Simulation summary

At the r2SCAN+rVV10 level, Ca2ScZrSb4 [P2/m, #10] shows a plasma frequency of 2.95 eV, a rms Fermi velocity of 5.93 ×10⁵ m/s, a resistivity times mean free path of 35.3 ×10⁻¹⁶ Ω m², a lowest plasma frequency of 2.24 eV, a highest plasma frequency of 3.26 eV and a resistivity times mean free path along best axis of 28.4 ×10⁻¹⁶ Ω m². At the DFT (r2SCAN) level, MgZrP [P4/nmm, #129] shows a plasma frequency of 3.46 eV, a rms Fermi velocity of 7.23 ×10⁵ m/s, a resistivity times mean free path of 29.9 ×10⁻¹⁶ Ω m², a lowest plasma frequency of 0.76 eV, a highest plasma frequency of 4.20 eV and a resistivity times mean free path along best axis of 20.2 ×10⁻¹⁶ Ω m². According to DFT (r2SCAN), Y4CuAg3 [P4/mmm] has a plasma frequency of 4.75 eV, a rms Fermi velocity of 6.03 ×10⁵ m/s, a resistivity times mean free path of 13.4 ×10⁻¹⁶ Ω m², a lowest plasma frequency of 4.47 eV, a highest plasma frequency of 4.88 eV and a resistivity times mean free path along best axis of 12.3 ×10⁻¹⁶ Ω m². At the DFT (r2SCAN) level, YTiGa [P4/nmm, #129] shows a plasma frequency of 2.85 eV, a rms Fermi velocity of 3.32 ×10⁵ m/s, a resistivity times mean free path of 21.8 ×10⁻¹⁶ Ω m², a lowest plasma frequency of 1.89 eV, a highest plasma frequency of 3.23 eV and a resistivity times mean free path along best axis of 17.4 ×10⁻¹⁶ Ω m². According to DFT (r2SCAN), CrCoRh2 [I4/mmm, #139] has a plasma frequency of 5.92 eV, a rms Fermi velocity of 4.99 ×10⁵ m/s, a resistivity times mean free path of 7.44 ×10⁻¹⁶ Ω m², a lowest plasma frequency of 5.85 eV, a highest plasma frequency of 6.05 eV and a resistivity times mean free path along best axis of 7.16 ×10⁻¹⁶ Ω m². At the DFT (r2SCAN) level, La8Rh2Ir3 [C2/m, #12] shows a plasma frequency of 2.35 eV, a rms Fermi velocity of 3.24 ×10⁵ m/s, a resistivity times mean free path of 31.2 ×10⁻¹⁶ Ω m², a lowest plasma frequency of 2.21 eV, a highest plasma frequency of 2.60 eV and a resistivity times mean free path along best axis of 26.0 ×10⁻¹⁶ Ω m². At the DFT (r2SCAN) level, ZnInGa5 [P4/mmm, #123] shows a plasma frequency of 8.98 eV, a rms Fermi velocity of 12.6 ×10⁵ m/s, a resistivity times mean free path of 8.08 ×10⁻¹⁶ Ω m², a lowest plasma frequency of 8.31 eV, a highest plasma frequency of 9.29 eV and a resistivity times mean free path along best axis of 7.65 ×10⁻¹⁶ Ω m². According to DFT (r2SCAN), CaCr4S8 [R-3m] has a plasma frequency of 0.93 eV, a rms Fermi velocity of 1.17 ×10⁵ m/s, a resistivity times mean free path of 72.7 ×10⁻¹⁶ Ω m², a lowest plasma frequency of 0.74 eV, a highest plasma frequency of 1.02 eV and a resistivity times mean free path along best axis of 63.6 ×10⁻¹⁶ Ω m². According to DFT (r2SCAN), Sc6Ga2CO [P4/mmm, #123] has a plasma frequency of 2.73 eV, a rms Fermi velocity of 3.05 ×10⁵ m/s, a resistivity times mean free path of 20.8 ×10⁻¹⁶ Ω m², a lowest plasma frequency of 2.61 eV, a highest plasma frequency of 2.79 eV and a resistivity times mean free path along best axis of 19.9 ×10⁻¹⁶ Ω m². At the DFT (r2SCAN) level, SrZn [Pm-3m] shows a plasma frequency of 5.15 eV, a rms Fermi velocity of 6.71 ×10⁵ m/s and a resistivity times mean free path of 14.0 ×10⁻¹⁶ Ω m². According to DFT (r2SCAN), Y2Pt3AuGa4 [P-4m2, #115] has a plasma frequency of 4.88 eV, a rms Fermi velocity of 5.93 ×10⁵ m/s, a resistivity times mean free path of 12.9 ×10⁻¹⁶ Ω m², a lowest plasma frequency of 2.85 eV, a highest plasma frequency of 5.63 eV and a resistivity times mean free path along best axis of 9.78 ×10⁻¹⁶ Ω m². At the DFT (r2SCAN) level, Ni5Pd2Pt2 [C2/m, #12] shows a plasma frequency of 5.45 eV, a rms Fermi velocity of 3.65 ×10⁵ m/s, a resistivity times mean free path of 8.45 ×10⁻¹⁶ Ω m², a lowest plasma frequency of 5.30 eV, a highest plasma frequency of 5.68 eV and a resistivity times mean free path along best axis of 7.85 ×10⁻¹⁶ Ω m². According to DFT (r2SCAN), Y4ScIn5 [P4/mmm, #123] has a plasma frequency of 3.30 eV, a rms Fermi velocity of 4.91 ×10⁵ m/s, a resistivity times mean free path of 26.7 ×10⁻¹⁶ Ω m², a lowest plasma frequency of 2.52 eV, a highest plasma frequency of 3.63 eV and a resistivity times mean free path along best axis of 22.5 ×10⁻¹⁶ Ω m². At the DFT (r2SCAN) level, MgFe3Rh4 [R-3m] shows a plasma frequency of 4.22 eV, a rms Fermi velocity of 5.66 ×10⁵ m/s, a resistivity times mean free path of 22.8 ×10⁻¹⁶ Ω m², a lowest plasma frequency of 4.20 eV, a highest plasma frequency of 4.26 eV and a resistivity times mean free path along best axis of 21.8 ×10⁻¹⁶ Ω m². At the DFT (r2SCAN) level, Mn5Co [P4/mmm, #123] shows a plasma frequency of 4.08 eV, a rms Fermi velocity of 3.97 ×10⁵ m/s, a resistivity times mean free path of 13.1 ×10⁻¹⁶ Ω m², a lowest plasma frequency of 2.90 eV, a highest plasma frequency of 4.55 eV and a resistivity times mean free path along best axis of 11.2 ×10⁻¹⁶ Ω m². According to DFT (r2SCAN), Pt13Zn3 [Amm2, #38] has a plasma frequency of 4.25 eV, a rms Fermi velocity of 3.31 ×10⁵ m/s, a resistivity times mean free path of 10.3 ×10⁻¹⁶ Ω m², a lowest plasma frequency of 4.21 eV, a highest plasma frequency of 4.30 eV and a resistivity times mean free path along best axis of 9.94 ×10⁻¹⁶ Ω m².